First-principles data

- Sc2Zr5O10Se2S (R3m): r2SCAN+rVV10 unit-cell volume (hexagonal axes) 818.4 Å³, number of atoms in the cell 60
- Rh3P3I5Cl (P31m): r2SCAN+D3(BJ)-ATM+SOC unit-cell volume 300.6 Å³, number of atoms in the cell 12
- Ge3C5 (P-43m): GFN1-xTB (tight binding) unit-cell volume 82.85 Å³, number of atoms in the cell 8
- Ni2InSb (Pmn2_1): DFT (PBE) unit-cell volume (8 atoms) 137.3 Å³, volume per atom 17.16 Å³
- PtBi3 (Im-3): r2SCAN+rVV10 unit-cell volume 956.8 Å³, number of atoms in the cell 32
- AlGa3P2As2 (P-1): r2SCAN+D4 unit-cell volume (16 atoms) 345.7 Å³
- GeSi3 (P3m1): PET-MAD-S 1.6 (machine-learned potential) unit-cell volume 83.09 Å³, number of formula units Z 1, volume per atom 20.77 Å³
- HfTiC (R3m): DFT (PBE) unit-cell volume (hexagonal axes, 9 atoms) 133.6 Å³
- SrMgSi4 (P6/mmm): r2SCAN meta-GGA unit-cell volume 117.3 Å³, number of atoms in the cell 6
- Gd2HfCu9 (R-3m): PBE+U unit-cell volume (hexagonal axes) 589.3 Å³, number of atoms in the cell 36
- AuAl (Pm-3m): PET-OMAD-S (machine-learned potential) unit-cell volume 32.02 Å³, number of formula units Z 1
- Tl2Hg3Se4 (C2/c): HSE06 hybrid DFT unit-cell volume (Z = 4) 1111 Å³